Calculated properties

Y8C2Bi3Sb (Amm2); PBEsol; cell volume V (Z = 2): 716.3 Å³
SnS (Pnma, #62); SevenNet-l3i5 (machine-learned potential); unit-cell volume (8 atoms): 203.9 Å³